DFT results

ZnIn2Se4(100) deposited on Si(110), fit 2 / r²SCAN+rVV10 / work of separation: 1.36 J/m^2 / shortest interfacial contact distance: 2.27 Å / interfacial dipole energy: 0.558 eV
BaLa2O5Zn (I4/mcm), Eu_{La} center, in the growth that favours it most / r²SCAN with HSE06 band edges / defect formation energy at the valence band maximum (q = +1): 0.22 eV / defect formation energy at the valence band maximum (q = 0): 0.12 eV / defect formation energy at the valence band maximum (q = -1): 2.85 eV
F-43m InAs(100) on P-4m2 AlInAs2(001) [zincblende (100)], fit 4 / r²SCAN+rVV10 with dielectric-dependent hybrid r²SCAN band edges (remark: not checked against measurements) / ΔE_v (InAs relative to AlInAs2): 0.24 eV / ΔE_c (InAs relative to AlInAs2): -1.06 eV
RuV2O5 (P2/c) / HSE (remark: the magnetic order is undecided) / magnetization M: 0.4 μB per atom